We ran r²SCAN with HSE06 band edges on a hafnium-on-copper antisite defect (HfCu) in LaCuHf₂N₄ (space group Cmcm) (remark: further charges may be stable) and found that its ε(3+/2+) − E_v is 0.97 eV, its E_c − ε(3+/2+) is 0.03 eV, its ε(2+/+) − E_v is 0.99 eV, its E_c − ε(2+/+) is 0.01 eV, its ε(+/0) − E_v is 1.00 eV and its E_c − ε(+/0) is 0.00 eV.
We ran DFT (r2SCAN) on SrBeF₄ (strontium tetrafluoroberyllate) (space group P2₁/c) and found that its average QTAIM atomic volume of Sr is 16.3 Å3, its average QTAIM atomic volume of Be is 1.3 Å3 and its average QTAIM atomic volume of F is 14.1 Å3.
We ran DFT (r2SCAN) on Ni₂Rh₇Ir₂ (space group P1̄) and found that its elastic stiffness constant C44 is 154 GPa, its elastic stiffness constant C55 is 134 GPa, its elastic stiffness constant C66 is 151 GPa, its elastic stiffness constant C14 is -7.5 GPa, its elastic stiffness constant C15 is -36.0 GPa and its elastic stiffness constant C16 is -15.9 GPa.
We ran HSE06 + SOC on CuPt-ordered In₂AsP and found that its undoped electrical conductivity over relaxation time along the a axis at 600 K is 0.0020 ×10¹⁸ per Ω m s, its undoped electrical conductivity over relaxation time along the a axis at 900 K is 0.043 ×10¹⁸ per Ω m s, its ratio of c-axis electrical conductivity to relaxation time at 600 K without doping is 0.0018 ×10¹⁸ per Ω m s and its ratio of c-axis electrical conductivity to relaxation time at 900 K without doping is 0.038 ×10¹⁸ per Ω m s.
When Ba₃Fe₂NpO₉ (space group P3̄m1) is calculated with r²SCAN+U, the electron band mass is 34.00 m₀.
When Rh₃Se₄ (space group C2/m) is calculated with DFT (r2SCAN), the Rh 4d orbital occupancy per atom is 8.1, the occupied Rh 4d band centre relative to E_F is -2.75 eV, the Se 4p orbital occupancy per atom is 4.3 and the occupied Se 4p band centre relative to E_F is -4.28 eV.
When Hf₂Sb₃Te (space group Pnnm) is calculated with DFT (r2SCAN), the density ρ is 9.56 g/cc, the E_hull (compound itself excluded from the hull) is 115 meV atom⁻¹, the atomisation energy per atom is 4.26 eV/atom and the density of states at the Fermi level is 0.37 per eV per atom.
When AgCd₂AlS₄ (space group I4̄2m) is calculated with DFT (r2SCAN), the ∂P_a/∂T at constant strain at room temperature is 1.1 MPa/K, the thermal pressure coefficient along the b axis at room temperature is 1.1 MPa/K and the thermal pressure slope ∂P_th/∂T along c at room temperature is 0.86 MPa/K.
When HfVSi4C6 (space group Cm) is calculated with MS2, the net magnetic moment μ is 0.08 μ_B/atom.
When the (001) YPt₅Al₂ surface (space group I4/mmm) is calculated with DFT (r2SCAN), the surface energy σ is 1.66 J m-2.
We ran hybrid DFT (HSE06) on the In 3d5/2 core level of tetragonal TlInTe2 (space group I4/mcm) and found that its core-level-to-VBM binding energy difference is 441.76 eV.
When RbInS₂ (space group I4̄m2) is calculated with DFT (PBEsol), the lowest optical-branch frequency at the BZ center (negative for an imaginary mode) is 65.40 cm^-1, the mean high-frequency relative permittivity is 4.979, the κ_l,avg (300 K) is 2.244 W/(m K), the κ_lat ⊥ c at room temperature is 2.734 W/(m K), the lattice thermal conductivity parallel to c (300 K) is 1.265 W/(m K) and the Tr(κ_L)/3 at room temperature with zero isotopic mass variance is 2.258 W/(m K).
When AlNbCN (space group P3m1) is calculated with TASK, the average DOS within approximately ±0.2 eV of the Fermi level is 0.589 states/eV per atom and the average Fermi velocity is 2.333 10⁵ m/s.
When Ta₂Ir₂InSb (space group I4̄2d) is calculated with DFT (r2SCAN), the energy separation ΔE to the next valence band is 0.00 eV.
We ran r²SCAN+rVV10 on C₁₂H₈Br₂N₄Ni (space group P1̄) and found that its ΔE_hull is 276 meV atom⁻¹, its atomisation energy per atom is 5.12 eV/atom and its density ρ is 2.17 g/cc.
We ran hybrid DFT (HSE06) on Ga substituting for Zn in W2Ir3Zn (space group P4/mmm) (1 in 4) and found that its average DOS within approximately ±0.4 eV of the Fermi level is 0.303 states/eV per atom.
We ran hybrid DFT (HSE06) on an oxygen vacancy defect (VO) in alpha-aluminium oxide and found that its metastable ε(0/-) − E_v is 7.91 eV, its metastable E_c − ε(0/-) is 0.19 eV, its metastable ε(-/2-) − E_v is 7.86 eV and its metastable E_c − ε(-/2-) is 0.25 eV.
When SrMg₂AuSi (space group I4mm) is calculated with DFT (r2SCAN), the mean imaginary part of the interband dielectric function from 800 to 2500 nm is 11.
When the (001) Zr₃Sn surface (space group Cmcm) (film thickness 5.1 Å) is calculated with DFT (PBEsol), the average DOS within approximately ±0.2 eV of the Fermi level is 1.166 states/eV per atom.
We ran r²SCAN+rVV10 on CaAl₄Te₇ (space group Pmn2₁) (T = 300 K) and found that its phonon frequency at 50% of cumulative κ_lat (grain size 100 nm) is 34 cm^-1 and its phonon frequency at 90% of cumulative κ_lat (grain size 100 nm) is 93 cm^-1.
We ran BEEF-vdW on Hf₂Mo (space group P3̄m1) and found that its lowest optical-branch frequency at the BZ center (negative for an imaginary mode) is 25.70 cm^-1.
We ran r²SCAN with HSE06 band edges on O on P's site in Zn7P10 (space group Fdd2) (site 16b at 0.08 0.25 0.21, in the growth that favours it most) and found that its formation energy in the +1 charge state with the Fermi level at the valence band maximum is 0.73 eV, its formation energy in the 0 charge state with the Fermi level at the valence band maximum is 2.48 eV and its formation energy in the -1 charge state with the Fermi level at the valence band maximum is 3.72 eV.
When V₂Rh₅Ir (space group Amm2) is calculated with DFT (r2SCAN), the plasma energy is 4.86 eV, the root mean square (RMS) electron velocity on the Fermi surface is 4.82 ×10⁵ m/s, the product of electrical resistivity ρ and carrier mean free path λ is 10.4 ×10⁻¹⁶ Ω m², the ω_p,min is 4.84 eV, the largest principal value of ω_p is 4.88 eV and the electrical resistivity times electron mean free path (ρ·λ) for transport along the best axis is 9.87 ×10⁻¹⁶ Ω m².
We ran r²SCAN+U on CaVSi₂O₆ (space group C2/c) and found that its average Bader charge of Ca is 1.63 e, its average Bader charge of V is 1.56 e, its average Bader charge of Si is 3.32 e and its average Bader charge of O is -1.64 e.